DFT-r2SCAN gives Sc4CuAu2Ga in R-3m a bulk resistivity times mean free path along the axis where the product is largest of 12.9 ×10⁻¹⁶ Ω m².